compound	symmetry	system	method	remark	result
NiGaSn2O6	R3	-	r²SCAN	-	N(E) within ~0.4 eV of E_F 0.218 states/eV per atom; spin polarization around the Fermi energy -65.82 %; largest local magnetic moment (spin contribution) 1.512 Bohr magnetons
FeAlSi	I4mm	neutral Fe-on-Al antisite, 27-atom cell	OFR2	-	N(E) within ~0.4 eV of E_F 0.237 states/eV per atom; spin polarization around the Fermi energy 14.27 %; total spin magnetic moment of the cell 9.919 Bohr magnetons; largest local magnetic moment (spin contribution) 2.062 Bohr magnetons
ordered VTe₁.₇₅Se₀.₂₅	P3m1	-	r2SCAN+D3(BJ)	doubtful: the cells may differ in a second way, such as a distortion that only some of them made, so their differences needn't come from the stated change	N(E) within ~0.4 eV of E_F 0.569 states/eV per atom; highest zone-center phonon frequency of the computed cell 304.4 cm-1
PdNi₂Ge₄	R3̄m	Fe substitutional on Ni, substituted fraction x = 1/8	r²SCAN	-	N(E) within ~0.4 eV of E_F 0.368 states/eV per atom